First-principles data

- Sn2Pd2NbSc (Pmn21): r2SCAN hole effective mass along [100] 0.46 mₑ, hole effective mass along the c axis 1.1 mₑ, hole eff. mass (b direction) 4.0 mₑ
- CeRaO3 (Imma): r2SCAN shifted to the HSE06 gap threshold energy for direct absorption of 1 per micrometer 4.47 eV, theoretical absorption onset relative to the band gap 0.38 eV, threshold energy for direct absorption of 10 per micrometer 4.64 eV, absorption coefficient at 589 nm from direct transitions 0.00 per μm, theoretical maximum power conversion efficiency of a 0.5 μm thick solar cell from direct absorption 0.0 %